| Crystal | Space group | Case | Method | Remark | Result |
|---|---|---|---|---|---|
| Cd3BeS4 | I-42m | - | r²SCAN | signs depend on the cell's orientation | second-order nonlinear coefficient d14 -11.7 pm/V |
| La2PdInO6 | P21/c | - | r²SCAN | - | calculated minimum vertical gap between the valence and conduction bands 0.67 eV |
| cubic Co(111) grown on cubic BaF2(111) | - | - | r2SCAN+rVV10 | - | shortest distance across the interface 2.14 angstrom; interface dipole barrier 2.01 eV |
| cadmium metastannate | R32 | lattice parameters set to ZnSnO3 values | GGA-PBEsol | - | avg. NN distance rNN 2.037 angstrom; average nearest-neighbor distance at the 6-coordinate Cd site 2.207 angstrom |
| LiC2O2 | C2/m | - | r²SCAN | - | carbon 2p occupation number per atom 2.2; VBM-referenced center of mass of the occupied C 2p partial DOS -6.40 eV; oxygen 2p occupation number per atom 4.8; VBM-referenced center of mass of the occupied O 2p partial DOS -4.62 eV |
| CsRbMgSe2 | I-4m2 | - | DFT-LDA | without LO-TO splitting | ω_max(Γ) 209 1/cm |
| SrIn2Se4 | Fddd | Se vacancy defect (Vac_Se), 32h site at (0.0, 0.09, 0.5) | HSE | further charges may be stable | (2+/0) transition level above the valence band 1.26 eV; (2+/0) transition level below the conduction band 1.29 eV; (0/−) acceptor level above the valence band 2.51 eV; (0/−) acceptor level below the conduction band 0.04 eV |
| Fr3RbCu4 | Pmmm | -0.5% biaxial strain in the (001) plane | HSE | - | atomic volume 43 Å³ per atom |
| Sc4SiSe3 | P2/c | - | r²SCAN | - | Drude plasma energy ħΩ_p 3.48 eV; Fermi-surface rms average of vF 4.81 ×10⁵ m/s; bulk resistivity × electron mean free path 20.7 ×10⁻¹⁶ Ω m²; min. plasma freq. 3.13 eV; max. plasma freq. 3.91 eV; ρ × λ (best axis) 16.9 ×10⁻¹⁶ Ω m² |
| Ba3Ir(CN)3 | P63/m | interstitial H, in the growth that favours it most | r2SCAN with HSE06 band edges | - | E_form (EF at midgap) 0.64 eV |
| BaLaS2 | P6_3/mmc | - | r2SCAN+rVV10 | - | barium 5p occupation number per atom 6.0; centre of gravity of the occupied Ba 5p states with respect to the Fermi energy -14.29 eV; lanthanum 5d occupation number per atom 2.1; lanthanum 4f occupation number per atom 0.2; centre of gravity of the occupied La 4f states with respect to the Fermi energy -3.13 eV; sulfur 3p occupation number per atom 4.9 |
| ZrNbSi | Pnma | - | r²SCAN | - | atomic volume 18 Å³ per atom |
| PbCu2MnCl6 | R-3 | - | r2SCAN+U | - | hole effective mass mh* in the (001) plane 8.0 mₑ; c-axis hole mass mh,c 15 mₑ |
| Cu2ScTe3 | C2/m | - | r2SCAN+rVV10 | - | thermal-conductivity-weighted median phonon mean free path at 300 K from r2SCAN BTE calculations 45.3 nm; fractional four-phonon contribution to the inverse lifetime of heat-carrying phonons at 300 K from Boltzmann transport theory at the r2SCAN level 10.0 %; gain in phonon thermal conductivity at 300 K on removing isotope scattering (r2SCAN with a dispersion correction) 0.7 % |
| TiZn2Al | P4/mmm | - | r²SCAN | - | Ti-3d N(EF) per eV per Ti atom 1.02; Zn-3d N(EF) per eV per Zn atom 0.012; Al-3p N(EF) per eV per Al atom 0.15 |
| spinel magnesium scandium selenide | Fd-3m | 300 K | r²SCAN | - | frequency at which the normalised accumulated lattice thermal conductivity for 100 nm crystallites reaches 50% 57 1/cm; frequency at which the normalised accumulated lattice thermal conductivity for 100 nm crystallites reaches 90% 162 1/cm |
| beta-chromium(III) arsenate | - | - | r2SCAN+U | - | bulk modulus B0 109 GPa |
| Nb2CAs MAX phase | P63/mmc | (0001) surface, ending in half a plane of As over Nb | r²SCAN | - | change in distance of the outermost As atoms from the slab midplane on relaxation 0.01 angstrom |
| Bi4Ru6O19 | P1 | - | r²SCAN | - | atomic volume 12 Å³ per atom |
| Rh(001) coating on TiO2-terminated BaTiO3(001) | - | - | r2SCAN+rVV10 | this method failed a lab check: a work of adhesion's change between two substrates | reversible work per unit area to separate the interface into two free surfaces 1.98 J m-2; Wad (capped at 2γ_metal) 1.98 J m-2; equilibrium contact angle 111 deg |
| NbWSSe3 | Pmn2_1 | substitutional Te impurity at the S site (Te_S), on 1 of 4 sublattice sites | r2SCAN+SOC | - | density of electronic states g(E) within roughly 0.4 eV on either side of the Fermi level 0.393 states/eV per atom |
| ScTiSi2 | Amm2 | - | r²SCAN | - | imaginary part of the interband dielectric function at 0.5 eV 33; imaginary part of the interband dielectric function at 0.75 eV 32; imaginary part of the interband dielectric function at 1 eV 28; imaginary part of the interband dielectric function at 1.25 eV 24; imaginary part of the interband dielectric function at 1.5 eV 19; imaginary part of the interband dielectric function at 2 eV 16 |
| Cs4Y3UTe8 | R-3m | - | r2SCAN+rVV10 | - | U local moment 2.81 μ_B |
| Al3ReO6 | R-3 | (10-17) surface | r²SCAN | - | surface ionization potential 4.7 eV |
| MgNi3Ge2 | P6_3/mmc | - | r²SCAN | - | atomic volume 13 Å³ per atom |
| C12H12Cl2CuN8O8 | C2/m | - | r2SCAN+rVV10 | - | depth of the opposite-spin VBM below the overall VBM 0.01 eV; energy of the other spin channel's band edge above the conduction band minimum 2.02 eV |
| Ag2CuSbS4 | I-42m | - | HSE | - | calculated electronic band gap 0.7 eV |
| Ge2Te3 | R-3m | - | rev-vdW-DF2 | - | atomic volume 27 Å³ per atom |
| Ca5(BO3)3F | Cm | - | r²SCAN | signs depend on the cell's orientation | piezoelectric charge coefficient d31 2.2 pC/N; piezoelectric charge coefficient d32 1.9 pC/N; piezoelectric charge coefficient d33 -1.3 pC/N; piezoelectric charge coefficient d35 2.6 pC/N |
| ZrTiPdAg | P4mm | - | r²SCAN | - | atomic volume 18 Å³ per atom |
| Mg3CdO4 | Cmmm | 300 K | r²SCAN | - | frequency at which the normalised accumulated lattice thermal conductivity for 100 nm crystallites reaches 50% 130 1/cm; frequency at which the normalised accumulated lattice thermal conductivity for 100 nm crystallites reaches 90% 376 1/cm |
| TaAs | I41md | dilute Al solute | r²SCAN | it replaces As; with a chemical potential of -0.99 eV for the replaced atom | solution energy relative to the elemental solute 1.53 eV |